[r2SCAN meta-GGA] YScO3 (Ibca): volume of the unit cell = 1071 Å³, number of atoms in the cell = 80
[r2SCAN+D3(BJ)] triclinic C4N5S3 (P-1, triclinic): unit cell volume = 324.4 Å³, number of atoms in the cell = 24
[SG4] rhombohedral Au3CuSn3 (R-3, rhombohedral): conventional cell volume (hexagonal axes) = 845.1 Å³, number of formula units Z = 6
[HSE06 hybrid DFT] rhombohedral Cd3Al2S5Se (R3, rhombohedral): cell volume V (hexagonal axes) = 824.5 Å³, number of formula units Z = 3
[HSE06+D3] monoclinic AsP3S6 (Pc, monoclinic): conventional cell volume = 425.6 Å³, number of formula units Z = 2
[rigid-ion Morse (force field)] tetragonal Ba4Sn3O10 (I4/mmm, tetragonal): cell volume V = 510.5 Å³, number of atoms in the cell = 34
[r2SCAN+rVV10] monoclinic sodium tetrachloroindate (NaInCl4) (C2/m, monoclinic): conventional cell volume (Z = 2) = 302.4 Å³, volume per atom = 25.20 Å³
[GGA-PBEsol] cubic cobalt mononitride (CoN) (F-43m, cubic): cell volume = 73.87 Å³, number of atoms in the cell = 8, volume per atom = 9.234 Å³